Computed values

When Ti<sub>4</sub>GeC<sub>3</sub> (space group P6<sub>3</sub>/mmc) is calculated with DFT (r2SCAN), the unscreened plasma energy of free electrons is 3.83 eV, the least unscreened plasma energy over polarisations is 3.62 eV, the lowest plasmon is 12.57 eV, the sunlight absorbed by an opaque piece is 46 %, the daylight through a 10 nm film is 23 % and the width of hyperbolic range is 0.00 eV.

When CrNiPt<sub>2</sub> (space group I4/mmm) is calculated with DFT (r2SCAN), the unscreened plasma energy of free electrons is 5.19 eV, the plasmonic quality −ε1/ε2 at 633 nm is 0.30, the sunlight absorbed by an opaque piece is 32 %, the daylight through a 10 nm film is 21 % and the mean interband ε2 from 800 to 2500 nm is 51.

We ran DFT (r2SCAN) on TiCoIrGa (space group F-43m) and found that its unscreened plasma energy of free electrons is 3.14 eV, its lowest plasmon is 16.96 eV, its sunlight absorbed by an opaque piece is 52 %, its daylight through a 10 nm film is 23 % and its mean interband ε2 from 800 to 2500 nm is 18.

When AuSn2Bi (space group Cmcm) is calculated with r²SCAN+rVV10, the unscreened plasma energy of free electrons is 5.68 eV, the least unscreened plasma energy over polarisations is 2.72 eV, the lowest plasmon is 12.40 eV, the plasmonic quality −ε1/ε2 at 633 nm is 0.60, the sunlight absorbed by an opaque piece is 25 % and the daylight through a 10 nm film is 15 %.

When LaYTe<sub>2</sub> (space group R3m) is calculated with r²SCAN+rVV10, the unscreened plasma energy of free electrons is 1.93 eV, the least unscreened plasma energy over polarisations is 1.63 eV, the lowest plasmon is 14.94 eV, the sunlight absorbed by an opaque piece is 55 %, the daylight through a 10 nm film is 67 % and the width of hyperbolic range is 0.00 eV.

When LaAgAuSi2 (space group I-4m2) is calculated with DFT (r2SCAN), the unscreened plasma energy of free electrons is 4.55 eV, the lowest plasmon is 13.33 eV, the sunlight absorbed by an opaque piece is 47 %, the daylight through a 10 nm film is 26 %, the width of hyperbolic range is 0.00 eV and the mean interband ε2 from 800 to 2500 nm is 23.

When In<sub>2</sub>Sn<sub>4</sub>Bi (space group Cmmm) is calculated with DFT (r2SCAN), the unscreened plasma energy of free electrons is 7.48 eV, the least unscreened plasma energy over polarisations is 5.43 eV, the lowest plasmon is 12.38 eV, the plasmonic quality −ε1/ε2 at 633 nm is 1.7, the sunlight absorbed by an opaque piece is 15 % and the daylight through a 10 nm film is 12 %.

When Ti<sub>2</sub>VPt (space group P4<sub>2</sub>/mmc) is calculated with DFT (r2SCAN), the unscreened plasma energy of free electrons is 3.31 eV, the least unscreened plasma energy over polarisations is 2.45 eV, the lowest plasmon is 13.56 eV, the plasmonic quality −ε1/ε2 at 633 nm is 0.43, the sunlight absorbed by an opaque piece is 35 % and the daylight through a 10 nm film is 18 %.